SrPa2S6 (P-31m)
functional: r2SCAN+rVV10
first-neighbor distance r(Pa–S): 2.64 Å
first-neighbor distance r(Sr–S): 3.02 Å

Ti2Pd2Sn (Cmcm)
functional: DFT (r2SCAN)
first-neighbor distance r(Ti–Pd): 2.70 Å
first-neighbor distance r(Pd–Sn): 2.83 Å

CuClF10 (P21/c)
functional: r2SCAN+rVV10
first-neighbor distance r(Cl–F): 1.60 Å
first-neighbor distance r(Cu–F): 1.74 Å

Na2AgCdBr6 (P1)
functional: r2SCAN+rVV10
first-neighbor distance r(Ag–Br): 2.62 Å
first-neighbor distance r(Cd–Br): 2.62 Å
first-neighbor distance r(Na–Br): 2.83 Å

BaSrOSe (Pca21)
functional: r2SCAN+rVV10
first-neighbor distance r(Sr–O): 2.37 Å
first-neighbor distance r(Ba–O): 2.60 Å
first-neighbor distance r(Sr–Se): 3.00 Å

CsLiSnO3 (P21/m)
functional: DFT (r2SCAN)
first-neighbor distance r(Li–O): 1.90 Å
first-neighbor distance r(Sn–O): 2.00 Å
first-neighbor distance r(Cs–O): 3.10 Å

Mg3Mn2O8 (Cmce)
functional: r2SCAN+U
first-neighbor distance r(Mn–O): 1.68 Å
first-neighbor distance r(Mg–O): 2.01 Å

Li2Pb(OH)6 (P21/c)
functional: DFT (r2SCAN)
first-neighbor distance r(O–H): 0.97 Å
first-neighbor distance r(Li–O): 1.92 Å
first-neighbor distance r(Pb–O): 2.16 Å

MgHf2Au6 (C2/m)
functional: DFT (r2SCAN)
first-neighbor distance r(Mg–Au): 2.82 Å
first-neighbor distance r(Hf–Au): 2.85 Å

SrPd4Sn2 (P42/mnm)
functional: DFT (r2SCAN)
first-neighbor distance r(Pd–Sn): 2.67 Å
first-neighbor distance r(Sr–Sn): 3.23 Å

Y3RuGa3Si2 (P-62m)
functional: DFT (r2SCAN)
first-neighbor distance r(Ru–Ga): 2.65 Å
first-neighbor distance r(Ga–Si): 2.71 Å
first-neighbor distance r(Y–Ru): 2.87 Å

CmPd3 (Pm-3m)
functional: DFT (r2SCAN)
d_NN(Cm–Pd): 2.93 Å

MgSb2 (Immm)
functional: r2SCAN+rVV10
first-neighbor distance r(Mg–Sb): 2.98 Å
Sb–Sb nearest-neighbor distance: 2.98 Å

Ba2OF2 (P42/mcm)
functional: DFT (r2SCAN)
first-neighbor distance r(Ba–O): 2.46 Å
first-neighbor distance r(Ba–F): 2.75 Å

Ti6CrGa5 (Immm)
functional: DFT (r2SCAN)
first-neighbor distance r(Ti–Ga): 2.74 Å
first-neighbor distance r(Ti–Cr): 2.77 Å
Ga–Ga nearest-neighbor distance: 2.80 Å

Ba2Rh6SnAs (R-3)
functional: DFT (r2SCAN)
first-neighbor distance r(Rh–As): 2.48 Å
first-neighbor distance r(Rh–Sn): 2.71 Å
first-neighbor distance r(Ba–As): 3.25 Å

GdURu2 (P4/mmm)
functional: DFT (r2SCAN)
first-neighbor distance r(U–Ru): 2.80 Å
first-neighbor distance r(Gd–Ru): 3.12 Å

MgFeV(P2O7)2 (P1)
functional: r2SCAN+U
first-neighbor distance r(P–O): 1.49 Å
first-neighbor distance r(V–O): 1.90 Å
first-neighbor distance r(Fe–O): 1.93 Å
first-neighbor distance r(Mg–O): 1.97 Å

Ba8RhPtAu2 (P2/m)
functional: DFT (r2SCAN)
first-neighbor distance r(Ba–Rh): 3.05 Å
first-neighbor distance r(Ba–Pt): 3.13 Å
first-neighbor distance r(Ba–Au): 3.26 Å

CaRh (Cmcm)
functional: DFT (r2SCAN)
Rh–Rh nearest-neighbor distance: 2.61 Å
first-neighbor distance r(Ca–Rh): 2.90 Å

BaCa2Ga4 (Immm)
functional: DFT (r2SCAN)
Ga–Ga nearest-neighbor distance: 2.53 Å
first-neighbor distance r(Ca–Ga): 3.21 Å
first-neighbor distance r(Ba–Ga): 3.50 Å

TiPt14Cu (P4/mmm)
functional: DFT (r2SCAN)
first-neighbor distance r(Ti–Pt): 2.72 Å
first-neighbor distance r(Pt–Cu): 2.73 Å
Pt–Pt nearest-neighbor distance: 2.73 Å

Mg2Cu3Al2 (R-3m)
functional: DFT (r2SCAN)
first-neighbor distance r(Cu–Al): 2.50 Å
first-neighbor distance r(Mg–Cu): 2.67 Å

SrMnO3 (C2/c)
functional: r2SCAN+U
first-neighbor distance r(Mn–O): 1.89 Å
first-neighbor distance r(Sr–O): 2.59 Å

Rb2Zn(SO4)2·6H2O (P21/c)
functional: DFT (r2SCAN)
first-neighbor distance r(H–O): 0.98 Å
first-neighbor distance r(S–O): 1.48 Å
first-neighbor distance r(Zn–O): 2.04 Å
first-neighbor distance r(Rb–O): 2.87 Å

UH4I5 (I4)
functional: r2SCAN+rVV10
H–H nearest-neighbor distance: 0.74 Å
first-neighbor distance r(U–I): 2.87 Å

ZnGa2TeS3 (P1)
functional: DFT (r2SCAN)
first-neighbor distance r(Ga–S): 2.29 Å
first-neighbor distance r(Zn–S): 2.35 Å
first-neighbor distance r(Ga–Te): 2.59 Å

MgMo3S4 (P-1)
functional: DFT (r2SCAN)
first-neighbor distance r(Mo–S): 2.40 Å
first-neighbor distance r(Mg–S): 2.44 Å

Ti5VGa3 (P63/mcm)
functional: DFT (r2SCAN)
first-neighbor distance r(Ti–Ga): 2.59 Å
Ti–Ti nearest-neighbor distance: 2.70 Å
V–V nearest-neighbor distance: 2.70 Å

CdTcCl6 (P-31m)
functional: r2SCAN+rVV10
first-neighbor distance r(Tc–Cl): 2.37 Å
first-neighbor distance r(Cd–Cl): 2.63 Å

Hf2WB6 (P6/mmm)
functional: DFT (r2SCAN)
B–B nearest-neighbor distance: 1.76 Å
first-neighbor distance r(W–B): 2.46 Å
first-neighbor distance r(Hf–B): 2.48 Å

MnRh2IrO8 (Cmmm)
functional: r2SCAN+U
first-neighbor distance r(Mn–O): 1.90 Å
first-neighbor distance r(Ir–O): 1.91 Å
first-neighbor distance r(Rh–O): 1.97 Å